Simulation summary

Calculations on MoS₂Se₂Ta (Pm, #6) with PBE+D3(BJ) yield a cell volume V of 113.9 Å³ and a number of formula units Z of 1.
Calculations on monoclinic gallium(II) telluride (C2/m, #12) with vdW-DF3-opt2 yield a cell volume V (24 atoms) of 728.6 Å³.
With r2SCAN, we obtain for AlBa₂Zn₂ (C2/m, #12) a cell volume V of 622.0 Å³ and a number of formula units Z of 4.
With r2SCAN, we obtain for Sc2GaO4 (C2/c) a cell volume V of 741.4 Å³, a number of atoms in the cell of 56 and a volume per atom of 13.24 Å³.
Calculations on FeTe₆Ti₃ (R3̄, #148) with r2SCAN yield a cell volume V (hexagonal axes, Z = 3) of 709.4 Å³.
Calculations on As₃BaMn₂Ni₂ (Cmc2₁, #36) with r2SCAN yield a cell volume V of 610.9 Å³ and a number of formula units Z of 4.
Calculations on CaSn₅Te₆ (C2/m, #12) with PET-OMat-S (machine-learned potential) yield a cell volume V of 794.8 Å³, a number of formula units Z of 2 and a volume per atom of 33.12 Å³.
Calculations on Ge₂Mg₃O₈Zn (R3̄m, #166) with rigid-ion Morse (force field) yield a cell volume V (hexagonal axes, 42 atoms) of 432.0 Å³.
With r2SCAN, we obtain for Cu₃HgS₃Te (R3m, #160) a cell volume V (hexagonal axes) of 491.5 Å³, a number of formula units Z of 3 and a volume per atom of 20.48 Å³.
With PBEsol, we obtain for KRhSe₂ (P3̄m1, #164) a cell volume V of 90.26 Å³ and a number of formula units Z of 1.
Calculations on BiDyO₃ (R3c, #161) with HSE06 yield a cell volume V (hexagonal axes, Z = 6) of 490.8 Å³.
Calculations on In6NP3Sb2 (P3m1) with PBE yield a cell volume V of 332.0 Å³ and a number of formula units Z of 1.
Calculations on gamma-CuTi with PBE yield a cell volume V of 57.93 Å³, a number of formula units Z of 2 and a volume per atom of 14.48 Å³.
Calculations on Rb2TlInTe2 (Pm) with r2SCAN yield a cell volume V (12 atoms) of 507.8 Å³ and a volume per atom of 42.32 Å³.
Calculations on silver difluoride (Immm, #71) with LDA yield a cell volume V (Z = 2) of 77.70 Å³.
With SevenNet-0 (machine-learned potential), we obtain for Al₃In₂P₇Tl₂ (R3m, #160) a cell volume V (hexagonal axes, 42 atoms) of 1033 Å³.
With r2SCAN, we obtain for MoN₂W (P3̄m1, #164) a cell volume V of 40.25 Å³, a number of formula units Z of 1 and a volume per atom of 10.06 Å³.
With r²SCAN+U, we obtain for BaSrCoUO6 (P-1) a cell volume V (Z = 2) of 287.0 Å³.
With HSE06, we obtain for CuHfSe₃Tl (Cmcm, #63) a cell volume V of 580.1 Å³ and a number of formula units Z of 4.
Calculations on NiPtIn3 (P2/m) with PET-OMat-S (machine-learned potential) yield a cell volume V (10 atoms) of 196.6 Å³.
Calculations on NWZr (Imma, #74) with LDA yield a cell volume V (12 atoms) of 156.8 Å³.
Calculations on MgSiSb2 (I-42d) with r²SCAN+rVV10 yield a cell volume V (16 atoms) of 477.9 Å³.
Calculations on BaO₆SrZr₂ (I4̄2m, #121) with PBEsol yield a cell volume V of 282.5 Å³, a number of formula units Z of 2 and a volume per atom of 14.13 Å³.
With rev-vdW-DF2, we obtain for HgI₁₆Pb₇ (C2/m, #12) a cell volume V of 2013 Å³, a number of formula units Z of 2 and a volume per atom of 41.94 Å³.